First-principles data

Task: estimate the HSE06 with spin–orbit coupling result for electrons in Mo2Sb2O11 (R-3m).
Answer: S at carrier concentration 1e+18 cm⁻³ and T = 900 K -677 μV/K, S at carrier concentration 1e+19 cm⁻³ and T = 900 K -479 μV/K, S at carrier concentration 1e+20 cm⁻³ and T = 900 K -284 μV/K and S at carrier concentration 1e+21 cm⁻³ and T = 900 K -122 μV/K

Q: What does HSE06 with spin–orbit coupling give for holes in LaGaTeO6 (P-31c)?
A: The S at carrier concentration 1e+18 cm⁻³ and T = 900 K is 865 μV/K, the S at carrier concentration 1e+19 cm⁻³ and T = 900 K is 667 μV/K, the S at carrier concentration 1e+20 cm⁻³ and T = 900 K is 468 μV/K and the S at carrier concentration 1e+21 cm⁻³ and T = 900 K is 271 μV/K.

Q: What does r2SCAN with spin–orbit coupling give for p-type carriers in gold(I) iodide (AuI) (P4<sub>2</sub>/ncm, no. 138)?
A: The S at carrier concentration 1e+18 cm⁻³ and T = 900 K is 590 μV/K, the S at carrier concentration 1e+19 cm⁻³ and T = 900 K is 395 μV/K, the S at carrier concentration 1e+20 cm⁻³ and T = 900 K is 220 μV/K and the S at carrier concentration 1e+21 cm⁻³ and T = 900 K is 116 μV/K.

Task: estimate the HSE06 with spin–orbit coupling result for conduction electrons in Ba<sub>2</sub>ZnBi<sub>2</sub> (Ibam, no. 72).
Answer: S at carrier concentration 1e+18 cm⁻³ and T = 900 K 26 μV/K, S at carrier concentration 1e+19 cm⁻³ and T = 900 K 20 μV/K, S at carrier concentration 1e+20 cm⁻³ and T = 900 K -34 μV/K and S at carrier concentration 1e+21 cm⁻³ and T = 900 K -92 μV/K

Q: What does r2SCAN with spin–orbit coupling give for p-type carriers in Cd<sub>2</sub>Sn<sub>2</sub>SbAs<sub>3</sub> (C2, no. 5) (remark: The undoped crystal's own electrons and holes change the coefficient by 10 μV/K or more up to 10¹⁹ per cm³ at 300 K, up to 10¹⁹ at 600 K and up to 10²⁰ at 900 K, and the second set's often at heavier doping and lower temperature too. Those values, of which some even have their sign reversed, hang on the gap, and on giving electrons and holes the same relaxation time. r2SCAN usually makes a gap too narrow. HSE06 gives these bands a gap of 0.11 eV)?
A: The S at carrier concentration 1e+18 cm⁻³ and T = 900 K is -48 μV/K, the S at carrier concentration 1e+19 cm⁻³ and T = 900 K is 37 μV/K, the S at carrier concentration 1e+20 cm⁻³ and T = 900 K is 207 μV/K and the S at carrier concentration 1e+21 cm⁻³ and T = 900 K is 98 μV/K.

Q: What does r2SCAN with spin–orbit coupling give for conduction electrons in BiSiTe<sub>3</sub> (P-31m, no. 162) (remark: The undoped crystal's own electrons and holes change the coefficient by 10 μV/K or more up to 10¹⁸ per cm³ at 600 K and up to 10¹⁹ at 900 K, and the second set's often at heavier doping and lower temperature too. Those values hang on the gap, and on giving electrons and holes the same relaxation time. r2SCAN usually makes a gap too narrow. HSE06 gives these bands a gap of 0.34 eV)?
A: The S at carrier concentration 1e+18 cm⁻³ and T = 900 K is -82 μV/K, the S at carrier concentration 1e+19 cm⁻³ and T = 900 K is -190 μV/K, the S at carrier concentration 1e+20 cm⁻³ and T = 900 K is -159 μV/K and the S at carrier concentration 1e+21 cm⁻³ and T = 900 K is -83 μV/K.

Task: estimate the HSE06 with spin–orbit coupling result for conduction electrons in Li<sub>3</sub>B<sub>7</sub>O<sub>12</sub> (P-1, no. 2).
Answer: S at carrier concentration 1e+18 cm⁻³ and T = 900 K -597 μV/K, S at carrier concentration 1e+19 cm⁻³ and T = 900 K -400 μV/K, S at carrier concentration 1e+20 cm⁻³ and T = 900 K -210 μV/K and S at carrier concentration 1e+21 cm⁻³ and T = 900 K -56 μV/K

Task: estimate the r2SCAN with spin–orbit coupling result for conduction electrons in CuScSeS (C2/m, no. 12) (remark: The undoped crystal's own electrons and holes change the coefficient by 10 μV/K or more up to 10¹⁸ per cm³ at 900 K, and the second set's often at heavier doping and lower temperature too. Those values hang on the gap, and on giving electrons and holes the same relaxation time. r2SCAN usually makes a gap too narrow. HSE06 gives these bands a gap of 1.63 eV).
Answer: S at carrier concentration 1e+18 cm⁻³ and T = 900 K -455 μV/K, S at carrier concentration 1e+19 cm⁻³ and T = 900 K -536 μV/K, S at carrier concentration 1e+20 cm⁻³ and T = 900 K -343 μV/K and S at carrier concentration 1e+21 cm⁻³ and T = 900 K -162 μV/K